Task: estimate the r2SCAN+rVV10 result for amorphous Si0.78B0.22O1.89 (remark: a learned potential made the glass).
Answer: lattice vibrational entropy at 300 K 1.67 k_B per atom and vibrational zero-point energy 110 meV atom⁻¹

Task: estimate the r2SCAN+U result for monoclinic Pu2UF8 (C2/m, No. 12).
Answer: energy above hull (E_hull) 141 meV atom⁻¹, DOS(E_F) 0.88 per eV per atom, bare electronic specific heat coefficient γ 22.8 mJ/(mol K²), ρ 7.25 g cm⁻³ and Fermi-level DOS including spin-orbit effects 0.88 per eV per atom